First-principles data

DFT-r2SCAN predicts that Ag2Y2Se3S [Cm, No. 8] has a Raman shift of the strongest line of 155 cm-1, a Raman peak area percent (strongest line) of 13, a scattering efficiency of the strongest Raman line of 260 ×10⁻⁹ per cm per sr, a Raman scattering efficiency dS/dΩ summed over all modes of 2100 ×10⁻⁹ per cm per sr and an average high-frequency dielectric constant ε∞ of 7.64.
r2SCAN+rVV10 and r2SCAN gives V2O5 [C2/m, No. 12] a Raman shift of the strongest line of 156 cm-1, a Raman peak area percent (strongest line) of 31, a scattering efficiency of the strongest Raman line of 2200 ×10⁻⁹ per cm per sr, a Raman scattering efficiency dS/dΩ summed over all modes of 7200 ×10⁻⁹ per cm per sr and an average high-frequency dielectric constant ε∞ of 5.29. Experimentally, V2O5 (Pmmn) has an electronic permittivity of 4.
DFT-r2SCAN gives AlNi2Zr2Sb [I-42d, No. 122] a Raman shift of the strongest line of 180 cm-1, a Raman peak area percent (strongest line) of 32, a scattering efficiency of the strongest Raman line of 5300 ×10⁻⁹ per cm per sr, a Raman scattering efficiency dS/dΩ summed over all modes of 17000 ×10⁻⁹ per cm per sr and an average high-frequency dielectric constant ε∞ of 20.18.
r2SCAN+rVV10 and r2SCAN gives Al4P6S18 [C2, No. 5] a Raman shift of the strongest line of 390 cm-1, a Raman peak area percent (strongest line) of 40, a scattering efficiency of the strongest Raman line of 2100 ×10⁻⁹ per cm per sr, a Raman scattering efficiency dS/dΩ summed over all modes of 5200 ×10⁻⁹ per cm per sr and an average high-frequency dielectric constant ε∞ of 5.70.
r2SCAN+rVV10 and r2SCAN predicts that Tl2O [R-3m] has a Raman shift of the strongest line of 112 cm-1, a Raman peak area percent (strongest line) of 62, a scattering efficiency of the strongest Raman line of 6000 ×10⁻⁹ per cm per sr, a Raman scattering efficiency dS/dΩ summed over all modes of 9700 ×10⁻⁹ per cm per sr and an average high-frequency dielectric constant ε∞ of 12.42.
DFT-r2SCAN gives SnIn2O5 [Cmcm, No. 63] a Raman shift of the strongest line of 464 cm-1, a Raman peak area percent (strongest line) of 16, a scattering efficiency of the strongest Raman line of 29 ×10⁻⁹ per cm per sr, a Raman scattering efficiency dS/dΩ summed over all modes of 180 ×10⁻⁹ per cm per sr and an average high-frequency dielectric constant ε∞ of 3.89.
r2SCAN+rVV10 and r2SCAN gives ZnCdTe2 [P3m1, No. 156] a Raman shift of the strongest line of 126 cm-1, a Raman peak area percent (strongest line) of 63, a scattering efficiency of the strongest Raman line of 270 ×10⁻⁹ per cm per sr, a Raman scattering efficiency dS/dΩ summed over all modes of 420 ×10⁻⁹ per cm per sr and an average high-frequency dielectric constant ε∞ of 7.53.
r2SCAN+rVV10 and r2SCAN gives Cd3Mg2TeS4 [I-4m2, No. 119] a Raman shift of the strongest line of 106 cm-1, a Raman peak area percent (strongest line) of 41, a scattering efficiency of the strongest Raman line of 260 ×10⁻⁹ per cm per sr, a Raman scattering efficiency dS/dΩ summed over all modes of 630 ×10⁻⁹ per cm per sr and an average high-frequency dielectric constant ε∞ of 5.18.
DFT-r2SCAN gives CaAs2F12 [I-42d, No. 122] a Raman shift of the strongest line of 658 cm-1, a Raman peak area percent (strongest line) of 46, a scattering efficiency of the strongest Raman line of 38 ×10⁻⁹ per cm per sr, a Raman scattering efficiency dS/dΩ summed over all modes of 82 ×10⁻⁹ per cm per sr and an average high-frequency dielectric constant ε∞ of 1.82.
r2SCAN+rVV10 and r2SCAN predicts that wurtzite ZnTe has a Raman shift of the strongest line of 182 cm-1, a Raman peak area percent (strongest line) of 39, a scattering efficiency of the strongest Raman line of 26 ×10⁻⁹ per cm per sr, a Raman scattering efficiency dS/dΩ summed over all modes of 67 ×10⁻⁹ per cm per sr and an average high-frequency dielectric constant ε∞ of 7.64. Experiment gives ZnTe (F-43m) an electronic permittivity of 7.28 (300 K).
DFT-r2SCAN predicts that SnIn4S8 [R3m, No. 160] has a Raman shift of the strongest line of 326 cm-1, a Raman peak area percent (strongest line) of 41, a scattering efficiency of the strongest Raman line of 880 ×10⁻⁹ per cm per sr, a Raman scattering efficiency dS/dΩ summed over all modes of 2200 ×10⁻⁹ per cm per sr and an average high-frequency dielectric constant ε∞ of 6.51.
DFT-r2SCAN gives YBiO3 [Pnma] a Raman shift of the strongest line of 470 cm-1, a Raman peak area percent (strongest line) of 35, a scattering efficiency of the strongest Raman line of 740 ×10⁻⁹ per cm per sr, a Raman scattering efficiency dS/dΩ summed over all modes of 2100 ×10⁻⁹ per cm per sr and an average high-frequency dielectric constant ε∞ of 5.10.
DFT-r2SCAN predicts that ZnSrF4 [Cmc2_1, No. 36] has a Raman shift of the strongest line of 273 cm-1, a Raman peak area percent (strongest line) of 16, a scattering efficiency of the strongest Raman line of 5.2 ×10⁻⁹ per cm per sr, a Raman scattering efficiency dS/dΩ summed over all modes of 32 ×10⁻⁹ per cm per sr and an average high-frequency dielectric constant ε∞ of 2.28.